DFT results

Within rev-vdW-DF2, NbMoWSSe$_5$ in Cm, #8 (under biaxial strain of +3.6% in the (001) plane) is found to have a V/N of 21.5 Å3/atom.